DFT results

Calculations on amorphous La80Zr13Hf7 oxide with r²SCAN+rVV10 (remark: a learned potential made the glass) yield a mass density of 6.37 g/cc.

Calculations on monoclinic CoNi5 (space group #10) (biaxial ε∥ = +1%, (100) plane) with SOGGA11 yield a volume of 12 Å³/atom.

With HSE06 with spin–orbit coupling, we obtain for holes in KNa2BN2 (space group I4/mmm) a peak τ-scaled power factor σS²/τ at 300 K of 30 ×10¹⁰ W/(m K² s), a peak τ-scaled power factor σS²/τ at 600 K of 48 ×10¹⁰ W/(m K² s) and a peak τ-scaled power factor σS²/τ at 900 K of 54 ×10¹⁰ W/(m K² s).

With r²SCAN+U, we obtain for monoclinic ZnMnTa2O8 (space group #5) a 3d orbital population per Zn atom (occupied states) of 9.9, a centre of gravity of the occupied Zn 3d states with respect to the top of the valence band of -4.14 eV, a 3d orbital population per Mn atom (occupied states) of 4.8, a centre of gravity of the occupied Mn 3d states with respect to the top of the valence band of -4.09 eV, a 5d orbital population per Ta atom (occupied states) of 2.3 and a centre of gravity of the occupied Ta 5d states with respect to the top of the valence band of -3.74 eV.

Calculations on hexagonal La3AgSiTe7 (space group #173) with r²SCAN+rVV10 yield an energy above the convex hull of 0.0 meV per atom, a cohesive energy of 4.44 eV per atom, a ρ of 6.34 g/cc and a SOC-corrected formation energy of -1.248 eV per atom.

With r²SCAN+rVV10, we obtain for CsPbBiCl6 (space group P312) a volume of 37 Å³/atom.

Calculations on the (111) surface of tetragonal GdTe2 (gadolinium ditelluride) (space group #129) (Gd-terminated, with Te beneath) with r²SCAN+rVV10 yield a surface formation energy of 0.5 J/m².

Calculations on trigonal Cs2KCl3 (space group #164) with r2SCAN yield a lowest optical phonon frequency at Γ (imaginary shown as negative) of 43.69 1/cm.